r²SCAN with spin–orbit coupling run on silver bismuth zirconium sulfide (AgBiZrS4) (space group Imma) (remark: The undoped crystal's own electrons and holes change the coefficient by 10 μV/K or more up to 10¹⁸ per cm³ at 900 K, and the second set's often at heavier doping and lower temperature too. Those values hang on the gap, and on giving electrons and holes the same relaxation time. r2SCAN usually makes a gap too narrow. HSE06 gives these bands a gap of 1.32 eV) finished: undoped a-axis Seebeck coefficient at 600 K = -247 μV/K, undoped a-axis Seebeck coefficient at 900 K = -228 μV/K, Seebeck coefficient S_b of the undoped material at 600 K = -273 μV/K, Seebeck coefficient S_b of the undoped material at 900 K = -182 μV/K, Seebeck tensor component S_cc at 600 K without doping = 727 μV/K, Seebeck tensor component S_cc at 900 K without doping = 595 μV/K
r²SCAN with spin–orbit coupling run on Ga5As2PS3 (space group Pmm2) finished: undoped a-axis Seebeck coefficient at 900 K = -269 μV/K, Seebeck coefficient S_b of the undoped material at 900 K = -992 μV/K, Seebeck tensor component S_cc at 900 K without doping = -817 μV/K
r²SCAN with spin–orbit coupling run on calcium palladium fluoride (CaPd2F6) (space group C2/c) (remark: The undoped crystal's own electrons and holes change the coefficient by 10 μV/K or more up to 10¹⁹ per cm³ at 900 K, and the second set's often at heavier doping and lower temperature too. Those values hang on the gap, and on giving electrons and holes the same relaxation time. r2SCAN usually makes a gap too narrow. HSE06 gives these bands a gap of 2.71 eV) finished: intrinsic Seebeck coefficient along the direction of highest electrical conductivity at 600 K = -289 μV/K, intrinsic Seebeck coefficient along the direction of highest electrical conductivity at 900 K = -216 μV/K, zero-doping Seebeck coefficient at 600 K in the second most conductive principal direction = 799 μV/K, zero-doping Seebeck coefficient at 900 K in the second most conductive principal direction = 568 μV/K, intrinsic Seebeck coefficient along the least conductive principal axis at 600 K = -916 μV/K, intrinsic Seebeck coefficient along the least conductive principal axis at 900 K = -635 μV/K
r²SCAN with spin–orbit coupling run on ruthenium aluminum silicide (Ru3Al2Si3) (space group P-1) (remark: The undoped crystal's own electrons and holes change the coefficient by 10 μV/K or more up to 10¹⁸ per cm³ at 300 K, up to 10¹⁹ at 600 K and up to 10²⁰ at 900 K, and the second set's often at heavier doping and lower temperature too. Those values hang on the gap, and on giving electrons and holes the same relaxation time. HSE06 gives these bands a gap of 0.60 eV) finished: intrinsic Seebeck coefficient along the direction of highest electrical conductivity at 300 K = 140 μV/K, intrinsic Seebeck coefficient along the direction of highest electrical conductivity at 600 K = 151 μV/K, intrinsic Seebeck coefficient along the direction of highest electrical conductivity at 900 K = 150 μV/K, zero-doping Seebeck coefficient at 300 K in the second most conductive principal direction = 239 μV/K, zero-doping Seebeck coefficient at 600 K in the second most conductive principal direction = 161 μV/K, zero-doping Seebeck coefficient at 900 K in the second most conductive principal direction = 171 μV/K